First-principles data

## vertical MoTeS/ZrS₂ heterostructure of monolayers
HSE06 with r²SCAN's spin-orbit shift results
calculated band gap of ZrS₂: 1.98 eV
calculated band gap of MoTeS: 1.49 eV